First-principles data

We ran r2SCAN+rVV10 on ordered Cs0.5Li0.5I in Cmc2_1 and found that its average volume per atom is 39.4 Å³ per atom.
We ran DFT-r2SCAN on V2CN in P-6m2 and found that its DOS within ~0.2 eV of E_F is 0.548 states/eV per atom, its mean Fermi velocity ⟨v_F⟩ is 4.199 10⁵ m/s, its Drude plasma energy ħω_p averaged over directions is 5.212 eV, its in-plane Drude plasma frequency is 3.824 eV, its Drude plasma frequency for light polarized along c is 7.229 eV and its (ρλ)_avg over directions is 7.986 10⁻¹⁶ Ω m².
When sodium hexachlorohafnate in P2_1/c is calculated with r2SCAN+rVV10, the average volume per atom is 24.2 Å³ per atom.
When MnWCl5 (manganese tungsten chloride) in P2 is calculated with r2SCAN+U, the theoretical smallest direct gap is 3.79 eV.
We ran r2SCAN+D3(BJ) on HfTiGe (hafnium titanium germanide) in R3m and found that its DOS within ~0.2 eV of E_F is 0.476 states/eV per atom and its mean Fermi velocity ⟨v_F⟩ is 2.457 10⁵ m/s.
When TiTaNb2C4 (titanium tantalum niobium carbide) in I-4m2 is calculated with RPBE (remark: doubtful: it includes the strain energy of another functional's geometry), the formation enthalpy is -0.72 eV/atom.
We ran DFT-r2SCAN on CoNi2Pt in P4/mmm and found that its maximum atomic magnetic moment μ_max is 2.11 μB, its saturation magnetization is 0.98 T, its Fermi-level spin polarization magnitude is 65 % and its magnetic energy difference ΔE = E_other − E_FM (lowest-energy other order) is 80.3 meV per magnetic atom.
When HgSi2O4Cl2 in R-3m is calculated with r2SCAN+rVV10, the bulk modulus K is 31 GPa.